Computed values

Ca1 P2 Rh2 [I4/mmm, #139], element: Rh
functional: r2SCAN
mean Rh 3d5/2 core-level shift due to screening: 0.16 eV

Sr2Ir2Zn [Immm]
functional: r2SCAN
computed bandgap: 0.00 eV

MoSSe [P-3m1], sheet, 2 layers
functional: PBE+D3(BJ)
cleavage energy Ecl: 0.58 J m-2

Al2 La1 O6 Y1 [R32, #155], (0001) biaxial strain, ε = -1%
functional: revPBE
computed bandgap: 4.44 eV

B1 N2 Rb3 [P2/m, #10]
functional: the learned potential PET-MAD, at its own relaxed structure and not DFT's
mean atomic volume of the MLFF-optimized structure: 21.98 Å³/atom
formation energy from a machine learning potential at its own optimized geometries: -0.495 eV/atom
formation energy with respect to competing phases, with relaxations and energies from the same ML interatomic potential: 29 meV per atom

YNi2Cu3 [P6/mmm]
functional: r2SCAN
density: 7.91 g cm⁻³
decomposition energy (negative if stable): -2 meV per atom
cohesive energy (E_coh): 4.43 eV/atom
electronic DOS g(EF): 0.35 per eV per atom

LiSc [P4mm]
functional: LDA
remark: doubtful: it includes the strain energy of another functional's geometry
energy measured from that of the P4/nmm ordering with an unlike-pair fraction of 17%: 55.34 meV per atom

Ba2Pd [P-3m1]
functional: r2SCAN
density: 4.52 g cm⁻³
decomposition energy (negative if stable): -19 meV per atom
cohesive energy (E_coh): 3.18 eV/atom
electronic DOS g(EF): 0.46 per eV per atom

Cu1 O1 Pr1 Se1 [P4/nmm, #129]
functional: PBE
density: 6.85 g cm⁻³
decomposition energy (negative if stable): -3 meV per atom

Mo1 W1 [P4/nmm, #129]
functional: PBEsol
cell parameter a: 3.143 Å
lattice parameter c: 6.288 Å
density: 14.96 g cm⁻³
avg. NN distance rNN: 2.719 Å

As1 O6 Sb3 [P-1, #2]
functional: a fit to the RPA's screening (on r2SCAN's bands)
screening parameter: 1.29 Å⁻¹

CsGeIBr2 [P212121]
functional: HSE06
computed direct gap Eg^dir: 3.52 eV
computed SOC-corrected band gap: 3.27 eV

Mg2Cd [Pnma]
functional: r2SCAN
photon-energy span of the hyperbolic band: 0.00 eV
chroma: 1
CIELAB L*: 95
CIELAB red–green component: 0.00
b* color value (+ yellow, − blue): -1
smallest principal plasma frequency ħω_p: 4.84 eV

Ge1 Rh1 Th1 [Cmcm, #63]
functional: r2SCAN
density: 10.57 g cm⁻³
cohesive energy (E_coh): 6.07 eV/atom
electronic DOS g(EF): 0.779 per eV per atom

I1 S1 Sb1 [Pnma, #62]
functional: a calculation of effective masses (r2SCAN on HSE06+D3's structure, without spin-orbit coupling)
direction-averaged hole mass: 0.79 m_0
electron density-of-states effective mass: 1.20 m_0
smallest principal value of the conduction-band effective mass tensor: 0.22 m_0
effective electron mass mn* in the direction of largest mass: 1.80 m_0
CB to CB+1 separation ΔE at the CBM k-point: 0.08 eV
DOS effective mass md* for holes: 2.86 m_0

Ag3RhCl6 [R3]
functional: r2SCAN
density: 4.53 g cm⁻³
decomposition energy (negative if stable): 31 meV per atom
cohesive energy (E_coh): 2.89 eV/atom

RhSbSe [P213]
functional: HSEsol
computed bandgap: 1.25 eV

B1 Mo2 P1 Ta2 [P-6, #174]
functional: r2SCAN
density: 11.96 g cm⁻³
decomposition energy (negative if stable): 49 meV per atom
cohesive energy (E_coh): 6.74 eV/atom
electronic DOS g(EF): 0.32 per eV per atom

Al5 Pt1 W2 [P4/mmm, #123]
functional: PBEsol
remark: without LO-TO splitting
highest phonon wavenumber at q = 0 (without LO–TO splitting): 357 1/cm

Co3 Li5 O8 [C2/m, #12]
functional: r2SCAN+U
magnetization M: 0.00 μ_B/atom

H4 Ir1 Y1 [C2/m, #12]
functional: a learned potential, on a structure that the potential relaxed and DFT didn't
V_MLIP (MLIP-relaxed geometry, not DFT-relaxed): 9.15 Å³/atom
ΔEf with both energy and relaxation from an ML potential instead of DFT: -0.429 eV/atom
energy relative to competing phases from a machine-learning potential, on a geometry optimized with the potential but not with DFT: 143 meV per atom

Ca3TeO6 [R-3]
functional: r2SCAN
density: 4.06 g cm⁻³
decomposition energy (negative if stable): -75 meV per atom
cohesive energy (E_coh): 5.18 eV/atom

Ir1 Nb1 [P4/mmm, #123]
functional: MACE-MPA-0 (machine-learned potential)
incompressibility: 249 GPa
measured: bulk modulus = 301 GPa (CuAu type)

F6 Nb1 V1 [R-3, #148]
functional: r2SCAN+rVV10
highest magnetic moment on any atom: 2.10 Bohr magnetons
net magnetization: 0.44 T
FM stabilisation energy against the most favourable competing order: 7 meV per magnetic atom